Calculated properties

[r2SCAN] orthorhombic Ca3InMg in Cmcm: λ_dip (reflectance) = 460 nm, dip reflectivity R_dip = 47 %